r2SCAN gives cubic Au3 Cu3 Nb2 Se8 in P4̄3m a phonon thermal conductivity κph in the direction where it is highest, from the Boltzmann equation with r2SCAN at room temperature of 0.67 W m-1 K-1.

r2SCAN+rVV10 predicts that monoclinic F8 Na1 O4 Rb4 V1 W1 in Cm has an average volume per atom of 16.2 A^3/atom.

r2SCAN gives the (20-1) surface of RuGe2 in C2/m a γ_surf of 1.10 J m⁻².

HSE06 predicts that trigonal Hg3 Mg2 S6 Zn1 in P3m1 (at 2 gigapascals) has an average electron effective mass of 0.16 m_0.

r2SCAN+rVV10 gives TaW3SSe7 in P3m1 a density of states within about 0.4 eV of the Fermi energy of 0.198 states/eV per atom.

HSE06 predicts that HgGaCl in P-1 has a computed fundamental gap including spin–orbit effects of 0.00 eV.

r2SCAN predicts that tetragonal C1 Mg1 Sc1 Y2 in P4/mmm has an average volume per atom of 23.1 A^3/atom.

r2SCAN+rVV10 gives tetragonal ordered MgSe₀.₅S₀.₅ in P4/mmm a volumetric mass density of 3.51 g/cm³, a formation energy ΔEcp relative to the most competing phases of 22 meV atom⁻¹ and a cohesive energy (E_coh) of 3.92 eV atom⁻¹.

r2SCAN predicts that the (11-20) surface of LiCl in P63/mmc (10.6 Å film) has a VBM depth below vacuum of 8.20 eV.

r2SCAN+rVV10 with HSE06 band edges predicts that the point defect Eu_Mg in chalcopyrite MgGeSb₂ (growth conditions most conducive to defect formation) has a formation energy at the VBM for charge state +3 of 2.24 eV, a formation energy at the VBM for charge state +2 of 1.95 eV, a formation energy at the VBM for charge state +1 of 1.77 eV, a formation energy at the VBM for charge state 0 of 1.84 eV, a formation energy at the VBM for charge state -1 of 2.92 eV and a formation energy at the VBM for charge state -2 of 4.24 eV.

MACE-MPA-0 (machine-learned potential) predicts that tetragonal Ge1 Ta1 Ti1 in I4/mmm has an enthalpy of formation of -0.47 eV atom⁻¹.

r2SCAN predicts that hexagonal Au1 C2 Ga1 Hf4 in P6̄m2 has an average Hf Bader charge of 1.74 e, an average Au Bader charge of -1.37 e, an average Ga Bader charge of -1.10 e and an average C Bader charge of -2.24 e.